Computed values

Tl3As2Br9 [Cm] / r2SCAN+rVV10 shifted to the HSE06 gap / refractive index at 589 nm (along b) 2.69 / refractive index at 589 nm (at 13° from a) 2.70 / refractive index at 589 nm (at 13° from c) 2.73
K3CeSc3Se8 [R-3m, No. 166] / r2SCAN+rVV10 shifted to the HSE06 gap / refractive index at 589 nm (across c) 2.87 / refractive index at 589 nm (along c) 2.37
Bi2NiScO6 [Pc] / r2SCAN+U shifted to the HSE06 gap / refractive index at 589 nm (along b) 2.17 / refractive index at 589 nm (at 17° from c) 2.09 / refractive index at 589 nm (at 17° from a) 2.34
Na4CaSi2Te6 [C2] / r2SCAN+rVV10 shifted to the HSE06 gap / refractive index at 589 nm (perpendicular to the ab plane) 2.49 / refractive index at 589 nm (along a) 2.74 / refractive index at 589 nm (along b) 2.74
Ra3Fe2O8 [R-3m, No. 166] / r2SCAN+U shifted to the HSE06 gap / refractive index at 589 nm (across c) 2.10 / refractive index at 589 nm (along c) 0.99
Pt(PO4)(OH) [P-1, No. 2] / r2SCAN shifted to the HSE06 gap / refractive index at 589 nm (at 7° from b) 2.11 / refractive index at 589 nm (at 16° from a) 2.18 / refractive index at 589 nm (at 15° from c) 2.22
TlUF5 [P21/c, No. 14] / r2SCAN+U shifted to the HSE06 gap / refractive index at 589 nm (nearly perpendicular to the ab plane) 1.71 / refractive index at 589 nm (at 9° from a) 1.72 / refractive index at 589 nm (along b) 1.74
MnInTeO6 [Pc] / r2SCAN+U shifted to the HSE06 gap / refractive index at 589 nm (at 44° from a) 2.19 / refractive index at 589 nm (along b) 2.23 / refractive index at 589 nm (at 19° from c) 2.30